| Formula | Symmetry | Case | Method | Remark | Result |
|---|---|---|---|---|---|
| Al5N2As3 | R3m | on the lattice of Al5N2P3 | GGA-PBEsol | without LO-TO splitting | highest phonon wavenumber at q = 0 (without LO–TO splitting) 716 cm-1 |
| Fe4Ni5Pt | C2/m | - | r²SCAN | - | E_form -0.15 eV/atom |
| BaGa2PaBr8 | P2/m | - | r2SCAN+rVV10 shifted to the HSE06 gap | - | principal refractive index at 589 nm (axis inclined 20° to c) 1.85; refractive index along the b axis at 589 nm 1.89; RI at 589 nm (vibration direction 23° from a) 1.90 |
| Pm-3m NiAl(111)/P21/m MoTe2(001) interface | - | - | r2SCAN+rVV10 | - | work of separation 1.15 J/m^2; shortest distance across the interface 2.47 Å; contact potential Vc -0.342 eV |
| LiV3OF11 | P21 | - | r2SCAN+U+rVV10 | - | E_hull 32 meV atom⁻¹; calculated density 3.39 g/cm³ |
| La3YLu2O9 | P3m1 | uniaxial strain ∥ [0001]: +1.5% | MACE-MPA-0 (machine-learned potential) | - | volume 14.9 Å³/atom |
| chalcopyrite MgSiAs2 | I-42d | As vacancy, in the growth that favours it most | r2SCAN with HSE06 band edges | - | E_form (EF at midgap) 2.85 eV |
| BaYPt10 | Pmmm | - | r²SCAN | - | real permittivity ε′ at 633 nm -9.2; absorptive part ε2 of the complex permittivity for 633 nm light 24 |